r2SCAN+rVV10 predicts that Sr2InO3Cl in P4/nmm, tetragonal has a volume of the unit cell (14 atoms) of 240.9 Å³.
SevenNet-l3i5 (machine-learned potential) gives Co5BSi2 in I4/mcm, tetragonal a unit-cell volume (Z = 4) of 319.6 Å³.
PBEsol predicts that ordered InP0.5As0.5 in Pmn2_1, orthorhombic has a unit-cell volume (8 atoms) of 213.9 Å³.
rVV10 predicts that α-SnSe in Pnma, orthorhombic has a unit-cell volume of 230.8 Å³, a number of atoms in the cell of 8 and a volume per atom of 28.85 Å³.
r2SCAN gives HfZn2Ga in P4/mmm, tetragonal a unit cell volume (Z = 1) of 63.96 Å³.
r2SCAN+rVV10 gives RbSnI3 in P213 a cell volume (20 atoms) of 990.0 Å³.
r2SCAN predicts that MnCoPtSn in F-43m, cubic has a volume of the conventional unit cell (16 atoms) of 245.3 Å³.
vdW-DF3-opt2 gives Na4Bi3 in Immm, orthorhombic a volume of the unit cell of 395.2 Å³, a number of atoms in the cell of 14 and a volume per atom of 28.23 Å³.
PET-OMAD-S+D3(BJ) (machine-learned potential) predicts that AlGa3S4Cl4 in Cm has a cell volume V (24 atoms) of 530.4 Å³ and a volume per atom of 22.10 Å³.
r2SCAN+rVV10 gives AlSCl in R3m, rhombohedral a cell volume V (hexagonal axes, Z = 3) of 206.6 Å³.
PW91 gives FeNi3 in Cmmm, orthorhombic a unit cell volume (Z = 2) of 88.51 Å³ and a volume per atom of 11.06 Å³.
PET-OMat-S (machine-learned potential) gives Cd6S2SeTe3 in C2/m a conventional cell volume (Z = 2) of 606.4 Å³ and a volume per atom of 25.27 Å³.
PBE predicts that Pb2STe in P4/mmm, tetragonal has a volume of the unit cell of 125.8 Å³, a number of formula units Z of 1 and a volume per atom of 31.46 Å³.
PBEsol+D3 gives SrAl2P2 in P6_3/mmc, hexagonal a unit cell volume of 220.5 Å³ and a number of formula units Z of 2.
OFR2 gives zircon-type LaVO4 a conventional cell volume (24 atoms) of 358.3 Å³.
r2SCAN+D4 gives NbTeBr2Cl in P2/c a unit cell volume of 589.6 Å³ and a number of atoms in the cell of 20.
HISS predicts that CaNiSi2 in R-3m, rhombohedral has a conventional cell volume (hexagonal axes, Z = 3) of 208.3 Å³ and a volume per atom of 17.36 Å³.
PBEsol predicts that ZrSiO4 in Pmn2_1, orthorhombic has a volume of the conventional unit cell (12 atoms) of 131.2 Å³.
MACE-MPA-0 (machine-learned potential) gives InGa3AsSb3 in Cm, monoclinic a unit-cell volume of 387.1 Å³ and a number of formula units Z of 2.
r2SCAN predicts that ordered In0.5Ga0.5P in R-3m, rhombohedral has a cell volume (hexagonal axes, 24 atoms) of 554.9 Å³.
r2SCANh gives Ag16MgZn7Si8Se32 in I-4 a cell volume V (128 atoms) of 3103 Å³.
PBEsol gives Ca2Ti2MnO8 in C2/m, monoclinic a cell volume (26 atoms) of 306.9 Å³.
r2SCAN predicts that TiAg9 in C2/m has a cell volume V of 344.2 Å³ and a number of atoms in the cell of 20.
r2SCAN gives Ca2Au2Cd3 in C2/m, monoclinic a unit cell volume (Z = 2) of 328.5 Å³.